Calculated properties

intermetallic Mg3Au5 in Cmmm was studied in r2SCAN, where its colour CIELAB (L*) equals 92, its colour CIELAB (a*) equals -2, its colour CIELAB (b*) equals 4 and its colour CIELAB (C*) equals 5.
MgFe2SiP in I4mm was studied in r2SCAN+rVV10, where its energy of formation equals -0.28 eV/atom.
Hf4Sn2CN in P-3m1 was studied in r2SCAN, Reuss's bound at 300 K, where its Reuss bulk modulus at 300 K by r2SCAN equals 148.3 GPa.
Within r2SCAN with HSE06 band edges, the YGa/Si (001) contact (remark: this method failed its lab check) is found to have an electron barrier of 0.18 eV and a hole barrier of 0.94 eV.
C8H16Au2N8Zn in C2/m was studied in r2SCAN+rVV10 and r2SCAN, where its strongest Raman line equals 2212 cm-1, its strongest Raman line percent of area equals 24, its strongest Raman line efficiency equals 270 ×10⁻⁹ per cm per sr, its total Raman efficiency equals 1100 ×10⁻⁹ per cm per sr and its mean electronic permittivity equals 3.28.
Ge3Si in R3m ((0001) in-plane biaxial strain of +1%) was studied in LDA, where its energy relative to the unstrained cell equals 2.438 meV/atom and its mean in-plane stress, positive in tension equals 1.740 GPa.
Mn2Ti3Sb(PO4)6 in R3 was studied in r2SCAN+U, where its energy above hull equals 46 meV/atom, its density equals 3.46 g/cm³ and its formation energy with spin-orbit coupling equals -2.596 eV/atom.
The (010) face of zirconium molybdenum oxide (Zr2MoO6) in P-1 (outermost layer Zr, subsurface O) was studied in r2SCAN+U, where its surface energy equals 1.10 J/m2.